First-principles data

According to r2SCAN+rVV10, Cu2HgI4 (space group P-42m, #111) has an elastic tensor component C11 of 35.3 GPa, an elastic tensor component C12 of 24.4 GPa, an elastic tensor component C13 of 21.6 GPa, an elastic tensor component C33 of 32.1 GPa, an elastic tensor component C44 of 12.0 GPa and an elastic tensor component C66 of 15.7 GPa.
According to r2SCAN, Th2Al (space group I4/mcm, #140) has an elastic tensor component C11 of 106 GPa, an elastic tensor component C12 of 44.5 GPa, an elastic tensor component C13 of 62.0 GPa, an elastic tensor component C33 of 78.5 GPa, an elastic tensor component C44 of 40.5 GPa and an elastic tensor component C66 of 40.7 GPa.
According to r2SCAN, Ag2P2O7 (space group C2/c, #15) has an elastic tensor component C11 of 134 GPa, an elastic tensor component C12 of 26.4 GPa, an elastic tensor component C13 of 39.1 GPa, an elastic tensor component C22 of 40.1 GPa, an elastic tensor component C23 of 34.1 GPa and an elastic tensor component C33 of 72.0 GPa.
At the r2SCAN+rVV10 level, C16H18O6 (space group P-1, #2) shows an elastic tensor component C24 of -1.5 GPa, an elastic tensor component C25 of -0.4 GPa, an elastic tensor component C26 of -0.9 GPa, an elastic tensor component C34 of 1.6 GPa, an elastic tensor component C35 of -10.2 GPa and an elastic tensor component C36 of -3.3 GPa.
At the r2SCAN level, BaAlH5 (space group Pna21) shows an elastic tensor component C44 of 23.7 GPa, an elastic tensor component C55 of 35.7 GPa and an elastic tensor component C66 of 29.0 GPa.
At the r2SCAN level, Ta5Ni4P4 (space group I4/m) shows an elastic tensor component C11 of 383 GPa, an elastic tensor component C12 of 162 GPa, an elastic tensor component C13 of 173 GPa, an elastic tensor component C33 of 394 GPa, an elastic tensor component C44 of 142 GPa and an elastic tensor component C66 of 120 GPa.
At the r2SCAN level, BaMg5Pt2 (space group Immm, #71) shows an elastic tensor component C44 of 17.9 GPa, an elastic tensor component C55 of 20.7 GPa and an elastic tensor component C66 of 33.8 GPa.
At the r2SCAN level, Sr4Sn5Si2 (space group P2/m, #10) shows an elastic tensor component C11 of 71.5 GPa, an elastic tensor component C12 of 15.7 GPa, an elastic tensor component C13 of 32.1 GPa, an elastic tensor component C22 of 72.8 GPa, an elastic tensor component C23 of 18.8 GPa and an elastic tensor component C33 of 81.3 GPa.
According to r2SCAN, Cs2Sn(IO3)6 (space group R-3, #148) has an elastic tensor component C15 of 2.7 GPa.
At the r2SCAN+rVV10 level, C4H11AuBIN2 (space group P-1) shows an elastic tensor component C24 of 11.0 GPa, an elastic tensor component C25 of -3.0 GPa, an elastic tensor component C26 of -5.1 GPa, an elastic tensor component C34 of 2.5 GPa, an elastic tensor component C35 of -1.8 GPa and an elastic tensor component C36 of -3.2 GPa.
According to r2SCAN, YCuSe2 (space group P2/m, #10) has an elastic tensor component C46 of 7.6 GPa.
At the r2SCAN level, ScRuPtAl (space group F-43m, #216) shows an elastic tensor component C11 of 328 GPa, an elastic tensor component C12 of 117 GPa and an elastic tensor component C44 of 99.8 GPa.
According to r2SCAN, Zr9W4B (space group P63/mmc, #194) has an elastic tensor component C11 of 207 GPa, an elastic tensor component C12 of 112 GPa, an elastic tensor component C13 of 102 GPa, an elastic tensor component C33 of 240 GPa and an elastic tensor component C44 of 58.2 GPa.
According to r2SCAN, YPt8P2 (space group C2/m, #12) has an elastic tensor component C46 of 0.7 GPa.
At the r2SCAN+rVV10 level, La5Sb2AsN (space group P4/mmm, #123) shows an elastic tensor component C11 of 135 GPa, an elastic tensor component C12 of 39.9 GPa, an elastic tensor component C13 of 39.2 GPa, an elastic tensor component C33 of 113 GPa, an elastic tensor component C44 of 24.8 GPa and an elastic tensor component C66 of 41.9 GPa.
According to r2SCAN, CaAl12Si4O27 (space group P-3) has an elastic tensor component C15 of 0.3 GPa.
According to r2SCAN, Sc2PdGe2 (space group P4/mbm) has an elastic tensor component C11 of 178 GPa, an elastic tensor component C12 of 83.1 GPa, an elastic tensor component C13 of 81.5 GPa, an elastic tensor component C33 of 178 GPa, an elastic tensor component C44 of 77.7 GPa and an elastic tensor component C66 of 72.6 GPa.
According to r2SCAN, chi-Fe5C2 (remark: elastically unstable) has an elastic tensor component C11 of 388 GPa, an elastic tensor component C12 of 160 GPa, an elastic tensor component C13 of 157 GPa, an elastic tensor component C22 of 305 GPa, an elastic tensor component C23 of 164 GPa and an elastic tensor component C33 of 379 GPa.
At the r2SCAN level, VS (space group P63/mmc, #194) shows an elastic tensor component C11 of 151 GPa, an elastic tensor component C12 of 52.5 GPa, an elastic tensor component C13 of 72.3 GPa, an elastic tensor component C33 of 190 GPa and an elastic tensor component C44 of 103 GPa.
At the r2SCAN level, NbV2Si6 (space group C222) shows an elastic tensor component C11 of 370 GPa, an elastic tensor component C12 of 61.0 GPa, an elastic tensor component C13 of 86.3 GPa, an elastic tensor component C22 of 397 GPa, an elastic tensor component C23 of 75.6 GPa and an elastic tensor component C33 of 461 GPa.
According to r2SCAN, ScRuRhIn (space group Pmmm) has an elastic tensor component C44 of 80.1 GPa, an elastic tensor component C55 of 92.4 GPa and an elastic tensor component C66 of 77.7 GPa.
At the r2SCAN+rVV10 level, C2H6O6S2Zn (space group Cc) shows an elastic tensor component C44 of 7.9 GPa, an elastic tensor component C55 of 9.1 GPa, an elastic tensor component C66 of 6.7 GPa, an elastic tensor component C15 of -2.5 GPa, an elastic tensor component C25 of 1.7 GPa and an elastic tensor component C35 of -1.2 GPa.
At the r2SCAN+rVV10 level, Sr4BiSbO (space group I4mm, #107) shows an elastic tensor component C11 of 91.0 GPa, an elastic tensor component C12 of 22.6 GPa, an elastic tensor component C13 of 23.3 GPa, an elastic tensor component C33 of 60.0 GPa, an elastic tensor component C44 of 25.7 GPa and an elastic tensor component C66 of 36.1 GPa.
According to r2SCAN, Tl2Pt(CN)4 (space group P21/c) has an elastic tensor component C11 of 25.3 GPa, an elastic tensor component C12 of 13.2 GPa, an elastic tensor component C13 of 18.3 GPa, an elastic tensor component C22 of 26.3 GPa, an elastic tensor component C23 of 9.1 GPa and an elastic tensor component C33 of 52.6 GPa.
At the r2SCAN level, CaScRh4 (space group F-43m, #216) shows an elastic tensor component C11 of 226 GPa, an elastic tensor component C12 of 130 GPa and an elastic tensor component C44 of 76.6 GPa.
According to r2SCAN+U, NiSc2SnO6 (space group R3, #146) has an elastic tensor component C15 of -1.9 GPa.
According to r2SCAN+rVV10, Ba6P3O (space group Cmc21, #36) has an elastic tensor component C44 of 8.0 GPa, an elastic tensor component C55 of 9.3 GPa and an elastic tensor component C66 of 5.1 GPa.
According to r2SCAN, Ti5VIr6 (space group Immm, #71) has an elastic tensor component C44 of 117 GPa, an elastic tensor component C55 of 167 GPa and an elastic tensor component C66 of 90.8 GPa.
According to r2SCAN, Zr2AgC (space group Cmcm, #63) has an elastic tensor component C44 of 46.0 GPa, an elastic tensor component C55 of 77.7 GPa and an elastic tensor component C66 of 34.7 GPa.
At the r2SCAN level, Sc4Pd5Al (space group P4/mmm, #123) shows an elastic tensor component C11 of 167 GPa, an elastic tensor component C12 of 106 GPa, an elastic tensor component C13 of 104 GPa, an elastic tensor component C33 of 187 GPa, an elastic tensor component C44 of 44.1 GPa and an elastic tensor component C66 of 55.0 GPa.
According to r2SCAN, La5Mg2 (space group C2/m) has an elastic tensor component C46 of 0.5 GPa.
At the r2SCAN level, Sr2PtP2 (space group C2/m, #12) shows an elastic tensor component C44 of 37.6 GPa, an elastic tensor component C55 of 51.6 GPa, an elastic tensor component C66 of 31.0 GPa, an elastic tensor component C15 of -10.3 GPa, an elastic tensor component C25 of 0.8 GPa and an elastic tensor component C35 of -5.5 GPa.